Calculated properties

DFT-PBEsol gives cubic Hf3N4 (I-43d, #220) a frequency of the lowest Γ-point optical mode (negative values denote imaginary frequencies) of 100.4 cm^-1 and a birefringence (n_e − n_o) of 0.000. DFT-PBEsol predicts that orthorhombic Ba3MgO4 (Pmmm, #47) has a frequency of the lowest Γ-point optical mode (negative values denote imaginary frequencies) of -271.6 cm^-1. DFT (r2SCAN) gives NbMoCuAl3 (R3m) a frequency of the lowest Γ-point optical mode (negative values denote imaginary frequencies) of 136.1 cm^-1. PET-OMat-S (machine-learned potential) gives tetragonal PbMoSe4 (I4_1/a, #88) a frequency of the lowest Γ-point optical mode (negative values denote imaginary frequencies) of 15.71 cm^-1. DFT (r2SCAN) gives cubic MnRh2Ga (Fm-3m, #225) (+0.75% [001] uniaxial strain) a frequency of the lowest Γ-point optical mode (negative values denote imaginary frequencies) of 184.5 cm^-1. hybrid DFT (HSE06) predicts that cubic W6PtAl (Pm-3, #200) has a frequency of the lowest Γ-point optical mode (negative values denote imaginary frequencies) of 109.8 cm^-1. HISS predicts that orthorhombic CaLaIn4 (Imm2, #44) has a frequency of the lowest Γ-point optical mode (negative values denote imaginary frequencies) of 37.08 cm^-1. DFT (r2SCAN) predicts that SrMgPd2Zn2 (P-3m1) has a frequency of the lowest Γ-point optical mode (negative values denote imaginary frequencies) of 61.65 cm^-1. MACE-MPA-0 (machine-learned potential) predicts that trigonal Mg2CdZnS4 (P3m1, #156) has a frequency of the lowest Γ-point optical mode (negative values denote imaginary frequencies) of 38.06 cm^-1. DFT-PBEsol predicts that tetragonal Na2TlNbO4 (I-42m, #121) (-3% biaxial strain parallel to (001), zero out-of-plane strain) has a frequency of the lowest Γ-point optical mode (negative values denote imaginary frequencies) of 40.85 cm^-1, an average high-frequency dielectric constant of 4.083, a directionally averaged long-wavelength refractive index of 2.021 and a birefringence (n_e − n_o) of -0.049. PET-MAD-S 1.6 (machine-learned potential) predicts that Nb4CN2 (I-4m2) has a frequency of the lowest Γ-point optical mode (negative values denote imaginary frequencies) of 98.13 cm^-1. DFT-PBEsol predicts that tetragonal NaLaYAg (P4mm, #99) has a frequency of the lowest Γ-point optical mode (negative values denote imaginary frequencies) of 70.62 cm^-1, an ab-plane electron-phonon resistivity at 300 K of 106.5 uOhm cm, a c-axis electron-phonon resistivity at 300 K of 171.7 uOhm cm, a λ of 0.942 and an electronic mean free path at T = 300 K of 2.002 nm.